Crystal & Space group & Method & Remark & Result \\
\hline
Cs₂PtP₂ (cesium platinum phosphide) & Pmma & r²SCAN & - & cell volume V 356.7 Å³; number of formula units Z 2; volume per atom 35.67 Å³ \\
Ni2Al3 & P63/mmc & PBEsol & - & cell volume V (10 atoms) 144.9 Å³ \\
Hf4CrCN4 & I4mm & PBEsol & - & cell volume V (20 atoms) 222.4 Å³; volume per atom 11.12 Å³ \\
Pd₃Sb₂ (palladium antimonide) & Ibam & MACE-MPA-0 (machine-learned potential) & - & cell volume V (20 atoms) 387.6 Å³ \\
RuNi₃Ge₃Si & Pm & SevenNet-0 (machine-learned potential) & doubtful: it relaxed to a cell whose proportions differ from the given one's by over 8% & cell volume V 109.2 Å³; number of atoms in the cell 8; volume per atom 13.65 Å³ \\
SrCuSF & P4/nmm & PBEsol & - & cell volume V (8 atoms) 130.5 Å³; volume per atom 16.31 Å³ \\
Nb₄AsP₃ & P1 & PET-MAD-S 1.6 (machine-learned potential) & - & cell volume V 262.0 Å³; number of formula units Z 2 \\
TaVN₂ (tantalum vanadium nitride) & P-6 & PBEsol & - & cell volume V (Z = 3) 123.6 Å³; volume per atom 10.30 Å³ \\
Ag2F & P-4m2 & HSE06 & - & cell volume V (Z = 1) 49.65 Å³ \\
Li2TaNbO6 & C2/c & r²SCAN+rVV10 & - & cell volume V 469.3 Å³; number of formula units Z 4; volume per atom 11.73 Å³ \\
Ca₃Sc₂ZrO₉ (calcium scandium zirconium oxide) & P-3m1 & MACE-MPA-0 (machine-learned potential) & - & cell volume V 210.5 Å³; number of atoms in the cell 15 \\
CdAlAsSe & R3m & r²SCAN+rVV10 & - & cell volume V (hexagonal axes) 301.3 Å³; number of formula units Z 3; volume per atom 25.11 Å³ \\
monoclinic lithium hexachloroindate & - & r²SCAN+rVV10 & - & cell volume V (Z = 2) 410.8 Å³ \\
Cu₅ZnO₈ (copper zinc oxide) & F-43m & r²SCAN & - & cell volume V (Z = 4) 560.0 Å³ \\
Cu-Co-Ni compound CuCo₂Ni₃ & C2/m & EAM (force field) & - & cell volume V (12 atoms) 133.5 Å³ \\
NaAg₃TiS₄ (sodium silver titanium sulfide) & P-43m & PBEsol & - & cell volume V 209.0 Å³; number of formula units Z 1; volume per atom 23.22 Å³ \\